HSE run on Ga2SrO4 (space group P21/c) finished: optical dielectric constant = 3.08, index of refraction (n) = 1.75, birefringence = 0.037, normal-incidence reflectivity from ε_∞ = 0.075, α_e = 9.65 Å³ per formula unit
r2SCAN+U run on VLuO3 (space group Pnma) finished: average linear thermal expansivity at T = 300 K = 7.4 ppm/K, average linear CTE (300–1000 K) = 8.7 ppm/K, full-QHA average linear expansion coefficient α at 300 K = 7.6 ppm/K, Grüneisen parameter γ at 300 K = 1.51, (∂P/∂T)_V at 300 K = 4.4 MPa/K, zero-point volume expansion = 0.69 % of volume
r²SCAN run on AlLi3N2 (space group Ia-3), 600 K finished: phonon frequency below which 50% of the heat is carried for a grain size of 100 nm = 144 1/cm, phonon frequency below which 90% of the heat is carried for a grain size of 100 nm = 369 1/cm
r2SCAN+rVV10 run on InZnKBr4 (space group P21/m) finished: ΔE(VB1–VB2) = 0.00 eV
r²SCAN run on pre-perovskite TiPbO3, (001)-oriented surface, terminated by TiPbO3 over TiPbO3 finished: tensile surface stress τ averaged over in-plane directions = 0.3 N/m
r2SCAN+rVV10 run on C14H10CuN2O11Sr (space group P-1) finished: average partial charge on strontium by Bader partitioning = 1.72 e, average partial charge on copper by Bader partitioning = 1.21 e, average partial charge on carbon by Bader partitioning = 0.66 e, average partial charge on oxygen by Bader partitioning = -1.26 e, average partial charge on nitrogen by Bader partitioning = -1.31 e, average partial charge on hydrogen by Bader partitioning = 0.43 e
r²SCAN run on ZnY6Ge2S14 (space group P3) finished: powder d_eff = 1.42 pm/V, largest nonlinear optical coefficient d with fundamental and second harmonic polarised in the same direction = 2.02 pm/V, Miller δ = 0.007 pm/V
r²SCAN run on NbSiO4 (space group I41/amd) finished: constant-volume specific heat capacity at 298 K = 0.532 J/(g K)
r²SCAN run on amorphous Co0.86Zr0.08B0.06 (remark: a learned potential made the glass) finished: specific mass = 8.47 g/cc
r2SCAN+U run on CaFeP2O7 (space group P-1) finished: average volume per atom = 12 Å³ per atom
r²SCAN run on PtRuMoV (space group Pmmm) finished: real dielectric function ε_1(633 nm) = -2.5, dielectric loss factor ε″ at 633 nm wavelength = 38
HISS run on Ti2GeN (space group R-3m) finished: lowest ω_opt(Γ) (< 0 if imaginary) = 116.8 1/cm
r²SCAN run on IrCr4Mo (space group F-43m) finished: spectral reflectance R(λ) at 450 nm = 61 %, spectral reflectance R(λ) at 550 nm = 68 %, spectral reflectance R(λ) at 633 nm = 69 %, spectral reflectance R(λ) at 650 nm = 69 %
r²SCAN run on RuInBiO6 (space group P-31c) finished: bandgap calculated with spin–orbit coupling (SOC) = 0.00 eV
r²SCAN run on Cu2CoSnS4 (space group I-42m) finished: mean force-constant self-term for Cu = 68 N/m, mean force-constant self-term for Co = 133 N/m, mean force-constant self-term for Sn = 195 N/m, mean force-constant self-term for S = 149 N/m
GGA-PBEsol run on HgKRbTe (space group F-43m) finished: computed direct gap E_g,dir = 1.856 eV
HSE run on CsK2YbCr2O8 (space group Cm) finished: maximum absolute site-projected moment within Yb spheres = 0.98 μB, maximum absolute site-projected moment within Cr spheres = 0.75 μB
r2SCAN+U run on W2La5O12 (space group C2/m) finished: enthalpy of formation = -3.3 eV per atom
r2SCAN+rVV10 run on C11H15AgCl2N2O6S (space group P21) finished: enthalpy of formation = -0.4 eV per atom
SevenNet-0 (machine-learned potential) run on Pb2B2SiO7 (space group P-421m) finished: enthalpy of formation = -2.1 eV per atom
r²SCAN run on PdSr2 (space group Pnma) finished: shortest Sr–Pd bond length = 3.11 Å
r²SCAN run on InEuN (space group P4/nmm) finished: indium electric field gradient (V_zz) = -18.4 ×10²¹ V/m², In-site field-gradient asymmetry parameter = 0.00, absolute value of eQV_zz/h at the indium nucleus = 343 MHz, highest NQR transition frequency for In = 57.2 MHz, nitrogen electric field gradient (V_zz) = 3.76 ×10²¹ V/m², N-site field-gradient asymmetry parameter = 0.00
r²SCAN run on Pt2NiFe (space group I4/mmm) finished: saturation magnetization = 1.07 T, spin polarisation at the Fermi level = -66 %
r²SCAN run on Ir2RhYB2 (space group Cmmm) finished: dielectric loss factor ε″ at 633 nm wavelength = 21
r2SCAN+rVV10 run on amorphous Ge0.24As0.1Te0.58Se0.08 (remark: a learned potential made the glass; this method failed its lab check; its conductivities tend to be low) finished: thermal conductivity (Allen-Feldman, 100 K) = 0.117 W/m-K, thermal conductivity (Allen-Feldman, 150 K) = 0.121 W/m-K, thermal conductivity (Allen-Feldman, 200 K) = 0.123 W/m-K, thermal conductivity (Allen-Feldman, 250 K) = 0.124 W/m-K, thermal conductivity (Allen-Feldman, 400 K) = 0.125 W/m-K, thermal conductivity (Allen-Feldman, 500 K) = 0.125 W/m-K
TPSS run on Pb3S2Te (space group P-3m1), P-3m1 order with 17% unlike pairs (remark: doubtful: it includes the strain energy of another functional's geometry) finished: enthalpy of formation = -0.5 eV per atom
r2SCAN+rVV10 run on Im-3m Ta(110) on a F-43m GaN(110) substrate (remark: this method failed a lab check: work of separation) finished: ideal work of separation = 3.93 J/m^2
r²SCAN run on Ga2BiOF7 (space group Imm2) finished: enthalpy of formation = -2.6 eV per atom
r²SCAN run on berthierite (FeSb2S4) finished: sulfur 3p band centre (filled states only, valence band top at zero) = -3.41 eV
r²SCAN run on Ru2VSi (space group Fm-3m) finished: magnetic moment = 0.0 μB per atom
r²SCAN run on Ni3B (space group Cmcm) finished: interband ε_2 at 0.5 eV = 93, interband ε_2 at 0.75 eV = 65, interband ε_2 at 1 eV = 46, interband ε_2 at 1.25 eV = 32, interband ε_2 at 1.5 eV = 23, interband ε_2 at 2 eV = 14
derived from diffusion Monte Carlo on cohesion (with LDA's fixed nodes) and from the RPA on formation and cohesion (on r2SCAN's orbitals) run on Si2N3H (space group Cmc21) finished: RPA underestimation of the cohesive energy = 0.22 eV per atom